Simulation summary

BePdLaN (space group P4/nmm, #129)
functional: r²SCAN
cell volume (Z = 2): 121.9 Å³

CdPb₃O₄ (space group P6₃/m, #176)
functional: r²SCAN
cell volume: 363.0 Å³
number of formula units Z: 2
volume per atom: 22.69 Å³

RuMoGe (space group P-6m2, #187)
functional: PBEsol
volume of the unit cell: 42.87 Å³
number of atoms in the cell: 3

PdCd2 (space group P-3m1)
functional: LDA
volume of the unit cell: 52.58 Å³
number of formula units Z: 1

AlAg₂NaF₆ (space group Fm-3m, #225)
functional: MS-B86bl
unit cell volume: 532.4 Å³
number of formula units Z: 4

Bi₂AuRb₂Cs₃ (space group R-3m, #166)
functional: r2SCAN+D4
cell volume V (hexagonal axes): 1075 Å³
number of formula units Z: 3
volume per atom: 44.81 Å³

RhNi₂V₂ (space group C2/m, #12)
functional: r²SCAN
unit cell volume: 122.1 Å³
number of atoms in the cell: 10

Be₁₃C₅N₂ (space group I-4m2, #119)
functional: r²SCAN
unit cell volume: 270.8 Å³
number of atoms in the cell: 40

AcZn₃K₂F₁₂ (space group R-3m, #166)
functional: r²SCAN
conventional cell volume (hexagonal axes): 804.1 Å³
number of atoms in the cell: 54
volume per atom: 14.89 Å³

FeSiO₃ (space group P-1, #2)
functional: r2SCAN+U
cell volume (Z = 2): 92.10 Å³

Zr5GaSn3 (space group P63/mcm)
functional: r²SCAN
cell volume V (18 atoms): 386.1 Å³

NbIrSr₂O₆ (space group P2₁/m, #11)
functional: r²SCAN
unit cell volume: 253.0 Å³
number of atoms in the cell: 20

LiNa₂AsSe₄ (space group I-4, #82)
functional: WC
volume of the unit cell (16 atoms): 402.6 Å³
volume per atom: 25.16 Å³

PdNiLaAs₂ (space group I-4m2, #119)
functional: PBEsol
conventional cell volume: 179.4 Å³
number of formula units Z: 2

CdMg₂GeS₄ (space group Cm, #8)
functional: rev-vdW-DF2
cell volume (16 atoms): 304.6 Å³

LiCs₂SbI₆ (space group Fm-3m, #225)
functional: PET-OMAD-S (machine-learned potential)
cell volume V (Z = 4): 1638 Å³
volume per atom: 40.94 Å³

In₃AlSr₄ (space group Pm, #6)
functional: PET-OMat-S (machine-learned potential)
unit cell volume: 291.8 Å³
number of formula units Z: 1

cubic perovskite NbBaO₃
functional: PET-OMAD-S (machine-learned potential)
cell volume: 67.90 Å³
number of formula units Z: 1

tetragonal CoSe
functional: r²SCAN
conventional cell volume (4 atoms): 77.32 Å³

MnCo5Ga6 (space group Immm)
functional: r²SCAN
unit cell volume: 289.2 Å³
number of formula units Z: 2
volume per atom: 12.05 Å³

fct PtCo
functional: r²SCAN
volume of the conventional unit cell: 26.72 Å³
number of formula units Z: 1

Rb₄CsCl₅ (space group Immm, #71)
functional: r2SCAN+D3(BJ)-ATM
volume of the conventional unit cell (20 atoms): 736.9 Å³

MgCsF₃ (space group Pm-3m, #221)
functional: PET-MAD-S 1.6+D3(BJ) (machine-learned potential)
unit cell volume (5 atoms): 72.80 Å³

CuMgO₂ (space group Cmme, #67)
functional: MACE-MPA-0 (machine-learned potential)
cell volume V: 156.9 Å³
number of atoms in the cell: 16
volume per atom: 9.806 Å³

triclinic CaGe₂O₅
functional: rigid-ion Morse (force field)
remark: doubtful
cell volume V (Z = 2): 189.1 Å³

AlCu₂Ba (space group Pmmn, #59)
functional: PBEsol
unit cell volume: 178.8 Å³
number of formula units Z: 2
volume per atom: 22.35 Å³

CsSrP (space group P4/nmm)
functional: r²SCAN
unit cell volume (Z = 2): 235.1 Å³
volume per atom: 39.19 Å³

BaMgGe (space group P4/nmm)
functional: PBEsol
cell volume V: 167.7 Å³
number of formula units Z: 2

Cd3N2 (space group P-3m1)
functional: vdW-DF3-opt1
unit cell volume (Z = 1): 75.63 Å³

Co₃VYB (space group P6/mmm, #191)
functional: PBE
volume of the conventional unit cell: 151.4 Å³
number of formula units Z: 2
volume per atom: 12.62 Å³

NbAs2 (space group C2/m)
functional: PET-MAD-S 1.6 (machine-learned potential)
conventional cell volume (Z = 4): 220.5 Å³

IrHf₇O₁₆ (space group P1, #1)
functional: r²SCAN
cell volume V: 269.3 Å³
number of atoms in the cell: 24